Calculated properties

Calculations on an excess electron self-trapped as a small polaron in β-ThCl4 with r2SCAN+rVV10 yield a self-trapping energy E_ST of 0.61 eV, a trap level below the conduction band edge of 1.33 eV, a lattice distortion energy of 0.72 eV and a hopping barrier of 0.18 eV. Calculations on orpiment (As2S3) (P21/c) with MS2 yield an E_form of -0.18 eV/atom. Experiment gives it a formation enthalpy of -85.8 kJ/mol (α, orpiment, 298.15 K). With r2SCAN with HSE06 band edges, we obtain for Fe on Sc's site in ScAlTeO6 (P-31c) a zero-phonon energy for hole capture at a centre of charge -1 of 3.42 eV, a relaxation energy for hole capture in charge state -1 of 0.70 eV, an average phonon energy ⟨ħω⟩ for hole trapping at a defect of charge -1 of 82 meV, a lower bound on the HR factor for hole capture at charge -1 of 8.6, a classical barrier height E_b for nonradiative h⁺ capture at q = -1 of 2.62 eV and a PL peak position for radiative hole capture by the -1 charge state of 2.72 eV. Calculations on PbMnPuO5 (P-1) with r2SCAN+U yield an electric field gradient V_zz at Pb of -21.4 ×10²¹ V/m², a η of the EFG at Pb of 0.41, an electric field gradient V_zz at Mn of 3.14 ×10²¹ V/m², a η of the EFG at Mn of 0.77, a magnitude of the Mn quadrupole coupling constant of 25.1 MHz and a highest NQR transition frequency for Mn of 6.89 MHz. With r2SCAN meta-GGA, we obtain for Hf5Al2C3 (R-3m) a r2SCAN plasma frequency of 3.86 eV, a 300 K resistivity of 8-nm-wide square nanowires calculated with the r²SCAN functional of 24.3 micro-ohm cm, an electron-phonon resistivity at 77 K in the Ziman approximation of 2.64 micro-ohm cm, a Drude mean free time of electrons at 300 K from the r2SCAN functional of 17.0 fs, a phonon-limited temperature coefficient of resistivity α (r2SCAN, 300 K) of 0.392 % per K and a resistivity anisotropy ρ_max/ρ_min (r2SCAN) of 5.84. Calculations on MgSe/Hg0.6875Zn0.3125S0.75Se0.25, coherently strained to (001)-oriented InP with HSE06 + spin-orbit coupling yield a band offset CBM(Hg0.6875Zn0.3125S0.75Se0.25) − CBM(MgSe) of -1.869 eV, a band offset VBM(MgSe) − VBM(Hg0.6875Zn0.3125S0.75Se0.25) of -0.842 eV, a calculated band gap of MgSe of 3.524 eV and a calculated band gap of Hg0.6875Zn0.3125S0.75Se0.25 of 0.814 eV. Calculations on CaY3Pt4 (Pm) with r2SCAN meta-GGA yield a N(E_F) of 0.51 per eV per atom. Calculations on CoPt5 (P4/mmm) with r2SCAN meta-GGA yield a per-atom electron population of the occupied Co(3d) states of 7.6, a per-atom electron population of the occupied Pt(5d) states of 9.0 and a centre of gravity of the occupied Pt 5d states with respect to the Fermi energy of -3.44 eV. With r2SCAN + spin-orbit coupling, we obtain for n-type carriers in InIrSe3 (R-3) (remark: The undoped crystal's own electrons and holes change the coefficient by 10 μV/K or more up to 10¹⁹ per cm³ at 600 K and up to 10¹⁹ at 900 K, and the second set's often at heavier doping and lower temperature too. Those values hang on the gap, and on giving electrons and holes the same relaxation time. r2SCAN usually makes a gap too narrow. HSE06 gives these bands a gap of 0.73 eV) a peak thermoelectric power factor per relaxation time at 300 K for a thermopower magnitude of 100 μV/K or more of 1.3 ×10¹⁰ W/(m K² s) and a peak thermoelectric power factor per relaxation time at 600 K for a thermopower magnitude of 100 μV/K or more of 20 ×10¹⁰ W/(m K² s). With r2SCAN meta-GGA, we obtain for La2ScPt7P3 (I-4m2) a C11 of 251 GPa, a C12 of 109 GPa, a C13 of 134 GPa, a C33 of 251 GPa, a C44 of 73.8 GPa and a C66 of 37.8 GPa. With r2SCAN+rVV10, we obtain for C18H12Br2F4N2 (P-1) an effective mass of holes in a direction inclined at 4° to [1−10] of 1.2 m_0, an effective mass of holes in a direction inclined at 18° to [111] of 8.2 m_0 and a hole effective mass m_h* at 19° from the (001) normal of 9.9 m_0. With r2SCAN meta-GGA, we obtain for kesterite-type Ag2ZnGeS4 (remark: without LO-TO splitting) a highest-frequency Γ mode without LO–TO splitting of 373 cm⁻¹.